Calculated properties

compound; space group; theory; unit cell dimension a [Å]; unit-cell parameter b [Å]; unit cell dimension c [Å]; density ρ [g cm⁻³]; mean distance to the closest neighbouring atom [Å]; average bond length from Ag to its 12 closest atoms [Å]
Ag5Cu; Amm2; r²SCAN; 4.660; 2.879; 14.69; 10.16; 2.786; 2.860